DFT results

Rb<sub>3</sub>SiH<sub>3</sub>S<sub>2</sub> [I4cm, tetragonal] by derived from HSE06, and from the study of self-trapping (r²SCAN, with the carrier's self-interaction removed), with any spin-orbit correction -> calculated band gap, with any spin-orbit shift, less the depth of the self-trapped hole's level 2.60 eV